DFT results

CuInS2(110) (I-42d) covered by BeTe(110) (F-43m) / r2SCAN+rVV10 / VBO (film relative to the substrate): 0.19 eV
Mg2Pt3Au3 (space group Pmmm) / r2SCAN / imaginary dielectric function ε_2 (interband only) at 3 eV: 11 / imaginary dielectric function ε_2 (interband only) at 5 eV: 6.2
Cs3H2F (space group I4/mmm) / LDA (remark: doubtful: it includes the strain energy of another functional's geometry) / ΔE (vs. Cmcm phase): 2.28 meV per atom
K7Al2Sb5 (space group P21/m) / r2SCAN+rVV10 / bulk elastic modulus: 22 GPa
NdReBr (space group R-3m) / rev-vdW-DF2 (remark: 4f moments left out) / magnetization M: 0.0 μB/atom
RhTaO4 (space group Cmmm) / MS-PBEl / N(E) within ~0.2 eV of E_F: 0.071 states/eV per atom
MgPd2Cu (space group Fm-3m) / PBEsol / elastic modulus C44: 90.31 GPa / Poisson's ratio (Voigt–Reuss–Hill average): 0.329 / isotropic aggregate V_P: 4.905 km s⁻¹ / transverse elastic wave velocity in the polycrystal: 2.474 km s⁻¹ / Debye characteristic temperature from elastic data: 342.6 K
HgCdTe2 (space group Pbcn) / r2SCAN+rVV10 shifted to the HSE06 gap / refractive index along the a axis at 589 nm: 3.67 / refractive index n_b at 589 nm: 3.09 / RI at 589 nm (along c): 3.68